Calculated properties

According to HSE06, Ba3ScRu2O9 (P-3m1) (remark: other calculations of this phase find no net moment) has a magnetic moment per formula unit of 0.92 μB.
According to r²SCAN, Zr$_3$Ag$_2$ (#139) has a net moment m per formula unit of 0.00 μB.
According to r²SCAN+U, CuBe$_4$O$_5$ (#131) has a net moment m per formula unit of 0.00 μB.
At the r²SCANh level, Ca$_2$SiS$_4$ (calcium thiosilicate) (#62) shows a magnetic moment per formula unit of 0.00 μB.
According to r²SCAN, Lu2CuRuO6 (P21/m) has a net magnetic moment of 0.00 μB per formula unit.
According to optPBE-vdW, NiPt$_3$Co$_4$ (#21) (remark: another spin order may be lower) has a total spin moment per formula unit of 8.85 μB.
According to HSE06, Cu$_3$O$_2$ (#166) has a total spin moment of 1.00 μB per formula unit.
At the r²SCAN level, YNiOs (#74) (remark: the magnetic order is undecided) shows a total spin moment per formula unit of 0.21 μB.
According to rSCAN, Co2GaGe (Fm-3m) has a total magnetic moment of 1.39 μB/formula unit.
At the PBE0 level, Cs$_2$AcF$_5$ (#63) shows a magnetic moment of 0.00 μB per formula unit.
At the r²SCAN level, KCN (P41) shows a total spin moment per formula unit of 0.00 μB.
According to PBEsol, Hf3ZrC4 (Pm-3m) has a total moment μ$_{tot}$ of 0.00 μB per formula unit.
At the r²SCAN+rVV10 level, Pt2SnSe6 (P-31m) shows a total magnetic moment of 0.00 μB/formula unit.
At the r²SCAN level, InAlSb2 (R3m) shows a total magnetic moment per formula unit of 0.00 μB.
At the r²SCAN level, AgCrS2 (P63/mmc) shows a total moment μ$_{tot}$ of 0.00 μB per formula unit.
According to r²SCAN+U, Mn$_3$Ga$_2$O$_8$ (#12) has a total spin moment per formula unit of 0.00 μB.